crystal & symmetry & measured & method & remark & result \\
\hline
CsCl-type CoAl & - & standard entropy 54.4 J/(mol K) (cubic, 298 K) & DFT-r2SCAN & - & mean linear thermal expansion coefficient at 300 K 8.480 10⁻⁶/K; mean Grüneisen parameter at 300 K 1.604; heat capacity at constant pressure at 300 K 43.32 J/(mol K); entropy at 298.15 K 40.78 J/(mol K) \\
triclinic Gd$_3$AlCrS$_7$ & P1 & - & DFT-r2SCAN & - & vibrational entropy (50 K) 38 J/(mol K); vibrational entropy (100 K) 118 J/(mol K); vibrational entropy (200 K) 260 J/(mol K); vibrational entropy (298 K) 364 J/(mol K); vibrational entropy (600 K) 562 J/(mol K); vibrational entropy (1000 K) 712 J/(mol K) \\
orthorhombic V$_3$SiC & Pnma & - & DFT-r2SCAN & - & energy above hull 0.0 meV/atom; cohesive energy 5.92 eV/atom; states at Fermi level 0.51 per eV per atom; unenhanced Sommerfeld coefficient 6.05 mJ/(mol K²); density 5.63 g/cm³ \\
CaAg2GaS4 & I-42m & - & DFT-r2SCAN & - & energy above hull 61 meV/atom; cohesive energy 3.71 eV/atom; states at Fermi level 0.31 per eV per atom; unenhanced Sommerfeld coefficient 5.84 mJ/(mol K²); density 4.51 g/cm³ \\
SrSc3(BO3)4 & R32 & - & DFT-r2SCAN & - & isochoric heat capacity (50 K) 44 J/(mol K); isochoric heat capacity (100 K) 136 J/(mol K); isochoric heat capacity (200 K) 258 J/(mol K); isochoric heat capacity (298 K) 330 J/(mol K); isochoric heat capacity (600 K) 430 J/(mol K); isochoric heat capacity (1000 K) 470 J/(mol K) \\
hexagonal ReTc & P$\bar{6}$m2 & - & DFT-r2SCAN & - & energy above hull 2 meV/atom; cohesive energy 6.90 eV/atom; states at Fermi level 0.81 per eV per atom; unenhanced Sommerfeld coefficient 3.80 mJ/(mol K²); density 16.32 g/cm³; formation energy with spin-orbit coupling 0.003 eV/atom \\
B$_{16}$Fe$_{74}$Zr$_{10}$ amorphous alloy & - & - & DFT-r2SCAN & a learned potential made the glass & vibrational entropy at 300 K 3.22 k_B per atom; zero-point energy 44.8 meV/atom \\
tetragonal PdPtS$_2$ & I4$_1$22 & - & DFT-PBEsol & - & mean linear thermal expansion coefficient at 300 K 3.455 10⁻⁶/K; mean Grüneisen parameter at 300 K 0.636; heat capacity at constant pressure at 300 K 87.00 J/(mol K); entropy at 298.15 K 112.44 J/(mol K) \\
rhombohedral Sc$_8$GeP$_3$Se$_4$ & R$\bar{3}$m & - & DFT-r2SCAN & - & energy above hull 6 meV/atom; cohesive energy 5.27 eV/atom; states at Fermi level 0.36 per eV per atom; unenhanced Sommerfeld coefficient 13.8 mJ/(mol K²); density 4.39 g/cm³ \\
B33 TiNi & Cmcm & TiNi (phase not stated): heat capacity 46.75 J/(mol K) (298 K) & DFT-r2SCAN & - & isochoric heat capacity (50 K) 8.8 J/(mol K); isochoric heat capacity (100 K) 27.2 J/(mol K); isochoric heat capacity (200 K) 42.0 J/(mol K); isochoric heat capacity (298 K) 46.0 J/(mol K); isochoric heat capacity (600 K) 49.0 J/(mol K); isochoric heat capacity (1000 K) 49.6 J/(mol K) \\
monoclinic NbO$_2$ & C2 & NbO2 (I41/a): heat capacity 57.5 J/(mol K) (298 K) & DFT-r2SCAN & - & isochoric heat capacity (50 K) 7.5 J/(mol K); isochoric heat capacity (100 K) 22.5 J/(mol K); isochoric heat capacity (200 K) 45.6 J/(mol K); isochoric heat capacity (298 K) 57.3 J/(mol K); isochoric heat capacity (600 K) 69.3 J/(mol K); isochoric heat capacity (1000 K) 72.6 J/(mol K) \\
hexagonal La$_6$NiIn$_2$ & P$\bar{6}$2m & - & DFT-r2SCAN & - & energy above hull 36 meV/atom; cohesive energy 4.06 eV/atom; states at Fermi level 0.80 per eV per atom; unenhanced Sommerfeld coefficient 16.83 mJ/(mol K²); density 6.55 g/cm³ \\